| Crystal | Symmetry | Case | Functional | E_vac − EF [eV] |
|---|---|---|---|---|
| Y3Ni2Ga9 | Immm | (031) surface, spin-restricted | r2SCAN | 3.8 |
| Zr4AlAs | P4/mcc | (101) surface, 4.2 Å thick film | PBEsol | 3.9 |